First-principles data

AgCuAl3 (P3m1, no. 156) | SevenNet-0 (machine-learned potential) | volume of the unit cell (Z = 1) 83.03 Å³
In2SeMoO8 (Cmmm, no. 65) | SOGGA11 | cell volume 305.1 Å³ | number of atoms in the cell 24
PbBi4Te7 (P-3m1, no. 164) | GFN1-xTB (tight binding) | unit cell volume (Z = 1) 363.3 Å³
D03 TaW3 | LDA | cell volume V 251.4 Å³ | number of formula units Z 4 | volume per atom 15.71 Å³
massicot (lead(II) oxide) | r2SCAN+D3(BJ) | cell volume 155.1 Å³ | number of formula units Z 4
Zn8(ClO4)(NO3)15 (R3, no. 146) | r2SCAN+rVV10 | cell volume V (hexagonal axes, 219 atoms) 2497 Å³
CsCl-type YAu | SCAN | unit cell volume (Z = 1) 45.10 Å³
Ga2AlP2As (P3m1, no. 156) | GFN1-xTB (tight binding) | unit cell volume (Z = 2) 268.3 Å³
gallium antimonate (GaSbO4) (P2_1/c, no. 14) | r²SCAN | unit cell volume (12 atoms) 129.8 Å³ | volume per atom 10.82 Å³
Ga8AlInAs2P8 (C2, no. 5) | GGA-PBEsol | cell volume V 844.0 Å³ | number of formula units Z 2
CaCrN2 (Fdd2, no. 43) | r²SCAN | cell volume 411.8 Å³ | number of atoms in the cell 32
LuSeH (P-6m2) | WC | unit cell volume 44.92 Å³ | number of formula units Z 1
Ti3Pt4Sb4 (I-42m) | r²SCAN | unit-cell volume (Z = 2) 469.7 Å³
calcium titanium sulfide (CaTiS3) (Pm-3m, no. 221) | r2SCAN+rVV10 | unit-cell volume (5 atoms) 104.7 Å³ | volume per atom 20.94 Å³
niningerite (magnesium sulfide) | r²SCAN | conventional cell volume 140.1 Å³ | number of atoms in the cell 8 | volume per atom 17.51 Å³
CsAlTe2 (C2/c, no. 15) | LC-ωPBE | volume of the conventional unit cell (16 atoms) 662.7 Å³
Ba2TiSnS6 (Fm-3m, no. 225) | LDA | cell volume 908.6 Å³ | number of formula units Z 4 | volume per atom 22.71 Å³
Hf3Ti3Ir2 (R32, no. 155) | r²SCAN | volume of the conventional unit cell (hexagonal axes, 24 atoms) 418.3 Å³
Ta2NbAsP2 (Cc, no. 9) | r²SCAN | unit cell volume (Z = 4) 392.2 Å³
lanthanum chloride (LaCl3) (Fm-3m, no. 225) | SCAN | unit cell volume (16 atoms) 358.7 Å³ | volume per atom 22.42 Å³
Sr4ZnAl (P4/mmm) | r²SCAN | volume of the conventional unit cell (Z = 1) 229.0 Å³
cubic SrSnO3 (Pm-3m) | r²SCAN | cell volume (5 atoms) 67.10 Å³
Pd2AuIn (Fm-3m) | r²SCAN | unit cell volume 268.2 Å³ | number of formula units Z 4 | volume per atom 16.76 Å³
Sc3NiAg (Fmmm, no. 69) | r²SCAN | conventional cell volume (40 atoms) 784.4 Å³